DFT results

When intermetallic ThRuAl (Pnma) is calculated with DFT-r2SCAN, the resistivity × MFP, worst axis is 45.8 ×10⁻¹⁶ Ω m². When V(Lu) in lutetium tungsten oxide Lu2WO6 (P2_12_12_1) (Wyckoff position 4a (0.01, 0.1, 0.47)) is calculated with r2SCAN with HSE06 band edges (remark: further charges may be stable), the number of unpaired electrons per defect of charge +2 is 1, the number of unpaired electrons per defect of charge +1 is 0.00, the number of unpaired electrons per defect of charge -2 is 1 and the number of unpaired electrons per defect of charge -3 is 0.00. We ran r2SCAN+rVV10 on 1T-HfSe2 (P-3m1) and found that its energy above the convex hull is 0.0 meV atom⁻¹, its E_coh per atom is 5.58 eV atom⁻¹, its density is 7.38 g/cm³ and its formation enthalpy with spin-orbit coupling is -1.544 eV atom⁻¹. Experiment gives it a density of 7.46 g/cm³. We ran DFT-r2SCAN on the (11-21) surface of Mg2In (P-62m) and found that its E_surf is 0.62 J m-2. We ran r2SCAN+rVV10 on the sodium barium lanthanum sulfide NaBa2LaS4 (P2/m) and found that its me* (DOS) is 0.70 m0, its 300 K effective density of conduction-band states NC is 1.5e+19 per cm³, its energy separation to the next conduction band is 1.66 eV, its hole effective mass is 1.6 m0, its density of states effective mass of holes is 3.9 m0 and its effective density of states in the valence band at 300 K is 2e+20 per cm³. We ran r2SCAN+rVV10 on the tetragonal TaRu(111)/monoclinic Sc2Si2O7(010) interface and found that its smallest cross-interface atomic separation is 1.98 Å and its dipole potential step across the interface is 0.95 eV. We ran r2SCAN+rVV10 on AgTcH2Cl8 (P-1) and found that its energy above the convex hull is 21 meV atom⁻¹, its E_coh per atom is 2.86 eV atom⁻¹ and its density is 3.06 g/cm³. We ran r2SCAN+rVV10 with HSE06 band edges on Fe on Y's site in BaYAgSe3 (Cmcm) and found that its number of unpaired electrons per defect of charge 0 is 5 and its number of unpaired electrons per defect of charge -1 is 4.